Simulation summary

crystal; space group; theory; result
stannite-type Cu2HgSnSe4; -; DFT-r2SCAN; "volume of the unit cell 394.9 Å³; number of atoms in the cell 16; volume per atom 24.68 Å³"
orthorhombic Ni2BiS; Pmma; r²SCAN+rVV10; "unit cell volume 140.4 Å³; number of atoms in the cell 8; volume per atom 17.55 Å³"
SrNi2Cd; R-3m; DFT-PBEsol; "conventional cell volume (hexagonal axes) 249.7 Å³; number of atoms in the cell 12"
tetragonal Cu2Al3Si3P8; P-4; DFT-r2SCAN; unit-cell volume (16 atoms) 300.2 Å³
rhombohedral KNbO3; R3m; PET-OMAD-S+D3(BJ) (machine-learned potential); "unit cell volume (hexagonal axes) 188.6 Å³; number of atoms in the cell 15"
trigonal MgZnSe2; P3m1; SevenNet-l3i5 (machine-learned potential); "cell volume V 101.7 Å³; number of formula units Z 1"
cubic ReTeS; F-43m; r²SCAN+rVV10; "unit-cell volume 1023 Å³; number of formula units Z 16; volume per atom 21.32 Å³"
orthorhombic RaBaGe; Pnma; DFT-HSE06; "unit cell volume 497.3 Å³; number of formula units Z 4; volume per atom 41.44 Å³"
As3SeS5I; P-1; r²SCAN+D4; unit cell volume (Z = 2) 568.6 Å³
cubic Cs2PtF6; Fm-3m; mBEEF; cell volume (Z = 4) 768.9 Å³
LiNbO3-type LiTaO3; -; DFT-PBEsol; volume of the unit cell (hexagonal axes, Z = 6) 318.9 Å³
orthorhombic Hf2Ru5B4; Pbam; DFT-r2SCAN; "unit cell volume 259.2 Å³; number of atoms in the cell 22"
tetragonal Sc5Al3; I4/mmm; PET-OMat-S (machine-learned potential); "conventional cell volume 330.9 Å³; number of atoms in the cell 16"
CuAu2BiSe4; I-42m; DFT-r2SCAN; "unit-cell volume 418.1 Å³; number of formula units Z 2; volume per atom 26.13 Å³"
Pb2HgO2F2; C2/m; HSE06+D3; "unit cell volume 259.0 Å³; number of atoms in the cell 14; volume per atom 18.50 Å³"
Al4PNSb2; Amm2; DFT-r2SCAN; "cell volume (Z = 2) 338.1 Å³; volume per atom 21.13 Å³"